DFT results

* HfSn3S7Se (space group R3m), -1.6% biaxial strain in the (0001) plane: MACE-MPA-0 (machine-learned potential) mean atomic volume 23.9 Å3/atom
* orthorhombic CaAu2GeS4 (space group I222): r2SCAN+rVV10 effective electron mass in the b direction 0.23 mₑ, me* along a 0.28 mₑ, electron effective mass along [001] 0.58 mₑ
* V2Mn2Ga (space group I4mm): r2SCAN mean atomic volume 14.1 Å3/atom
* trigonal Y2CuIn3 (space group P3m1): r2SCAN shear elastic modulus 45.7 GPa, E 112 GPa, ν 0.23, ρ 6.82 g/cm3, bulk modulus −V(∂P/∂V) 68.2 GPa, Ranganathan–Ostoja-Starzewski anisotropy index 0.31
* CaLaCu4 (space group P6/mmm): r2SCAN calculated energy gap 0.00 eV
* BaZr0.5Sn0.5O3–Sr0.5Pb0.5SnO3 heterointerface grown on BaSnO3(001): a dielectric-dependent hybrid + spin-orbit coupling (remark: this method failed a lab check: barrier for electrons) conduction-band edge of Sr0.5Pb0.5SnO3 above that of BaZr0.5Sn0.5O3 -2.704 eV
* orthorhombic TlKS (space group Pnma): TASK energy at which optical absorption first reaches 10 per micrometre 3.816 eV, reflectance at 589 nm 14.32 %, refractive index at 589 nm 2.218, k (589 nm) 0.000, refractive index at 193 nm 1.519, k (193 nm) 1.752
* MgZrAuPd (space group F-43m): RPA@r2SCAN ΔEf -0.63 eV per atom
* Cd2Ru(CN)6 (space group P-31m): r2SCAN energy above hull (E_hull) 133 meV per atom, energy of cohesion 5.40 eV per atom, ρ 3.46 g/cm3
* tetragonal MnFeCo2 (space group P4/mmm): r2SCAN CIE L* 78, a* 1, b* value -2, CIELAB chroma C* 2
* tetragonal Zr2Pt2GaSb (space group I-42d), antimony monovacancy: r2SCAN with HSE06 band edges (remark: further charges may be stable) number of singly occupied orbitals in the +1 charge state 0.00, number of singly occupied orbitals in the 0 charge state 1, number of singly occupied orbitals in the -3 charge state 2
* rhombohedral Mg4PdAu3 (space group R-3m): r2SCAN main component Vzz of the EFG tensor at Pd -0.37 ×10²¹ V/m², EFG asymmetry parameter η at the Pd site 0.00, magnitude of the Pd quadrupole coupling constant 5.87 MHz, highest-frequency Pd NQR line 1.76 MHz
* trigonal AuCuInSn3 (space group P3m1): LDA density of states N(E) averaged over approximately EF ± 0.4 eV 0.380 states/eV per atom
* rhombohedral Cs6ZnCl8 (space group R-3): r2SCAN+rVV10 me* (∥ ab) 0.59 mₑ, electron effective mass along [001] 0.55 mₑ
* Ru8Si (space group I4/mmm): r2SCAN mean atomic volume 13.5 Å3/atom
* tetragonal YAs2O4Cl (space group P42_12): r2SCAN mean atomic volume 15.1 Å3/atom
* YAlN2 (space group C2/m): r2SCAN ρ 4.277 g/cm3, mean nearest-neighbor separation 1.944 angstrom, cell parameter a 11.56 angstrom, b-axis lattice constant 3.454 angstrom, unit-cell parameter c 6.477 angstrom, β (conventional cell) 120.3 deg
* monoclinic Y2PtGe (space group P2_1/m): r2SCAN elastic constant C11 160 GPa, elastic constant C12 69.5 GPa, elastic constant C13 53.3 GPa, elastic constant C22 150 GPa, elastic constant C23 85.5 GPa, elastic constant C33 137 GPa
* tetragonal ordered TaW0.8Mo0.2 (101) (space group P4/mmm), 12.6 Å film: PBEsol work function φ 4.10 eV
* beta-Na2S2 (space group P63/mmc), (10-11) surface: r2SCAN+rVV10 specific surface energy 0.50 J m⁻²
* Sr2GdWO6 (space group C2/m): r2SCAN+U magnitude of the Gd quadrupole coupling constant 276 MHz, highest-frequency Gd NQR line 158 MHz, main component Vzz of the EFG tensor at W 9.74 ×10²¹ V/m², EFG asymmetry parameter η at the W site 0.37
* Na2VMoO6 (space group P1): r2SCAN+U net magnetic moment μ 0.00 Bohr magnetons per atom
* trigonal HfTa3V8 (space group P3m1): r2SCAN V–V nearest-neighbor distance 2.49 angstrom, nearest-neighbour bond length d(Ta–V) 2.87 angstrom, nearest-neighbour bond length d(Hf–V) 2.95 angstrom
* La2SiCl2 (space group R-3m): r2SCAN+rVV10 mean atomic volume 30.5 Å3/atom